With DFT-LDA, we obtain for Mn3TlTe3 (space group P63/m) a cell volume of 301.9 Å³ and a number of formula units Z of 2. With MACE-MPA-0 (machine-learned potential), we obtain for ScGaLa₂O₆ (space group P4/mmm) a cell volume (Z = 1) of 127.4 Å³ and a volume per atom of 12.74 Å³. Calculations on Ga4(OH)8Cl3F (space group P1) with r2SCAN meta-GGA yield a cell volume (Z = 1) of 275.8 Å³ and a volume per atom of 11.49 Å³. With DFT (PBEsol), we obtain for Fe₂BaSe₃ (space group Pnma) (remark: not the ground state) a cell volume (Z = 4) of 544.7 Å³. With r2SCAN meta-GGA, we obtain for Rh3SnBi (space group Pnma) a cell volume (20 atoms) of 362.6 Å³. With SevenNet-l3i5+D3(BJ) (machine-learned potential), we obtain for IrCo₃Ti₄As₄ (space group P-43m) a cell volume of 183.3 Å³, a number of formula units Z of 1 and a volume per atom of 15.28 Å³. With PET-OMat-S+D3(BJ) (machine-learned potential), we obtain for LaSbO₄ (lanthanum orthoantimonate) (space group C2/c) (remark: doubtful) a cell volume of 344.3 Å³, a number of atoms in the cell of 24 and a volume per atom of 14.35 Å³. With DFT (PBEsol), we obtain for Rh4CuAl5 (space group P4/mmm) a cell volume of 130.9 Å³, a number of formula units Z of 1 and a volume per atom of 13.09 Å³. With r2SCAN meta-GGA, we obtain for In₆S₂Te₇ (space group C2/m) a cell volume of 919.3 Å³ and a number of formula units Z of 2. With DFT (PBE), we obtain for Ga₆Zn₇U₄ (space group Im-3m) a cell volume of 643.6 Å³ and a number of formula units Z of 2. Calculations on In₂PBi (space group I-42d) with DFT (PBEsol) yield a cell volume of 494.9 Å³ and a number of atoms in the cell of 16. Calculations on PbCs₄Cl₆ (space group R-3c) with r2SCAN+rVV10 yield a cell volume (hexagonal axes, Z = 6) of 2440 Å³ and a volume per atom of 36.97 Å³.